Simulation summary

InCmCl6 [C2] | r2SCAN+rVV10 | mean electron mass: 1.50 m_e
2H-CuAlO2 [P63/mmc] | DFT (r2SCAN) | mean electron mass: 0.75 m_e
Sn6SiO8 [F-43m] | r2SCAN+rVV10 | mean electron mass: 0.47 m_e
ScInS3 [P2/m] | mBJ | mean electron mass: 0.64 m_e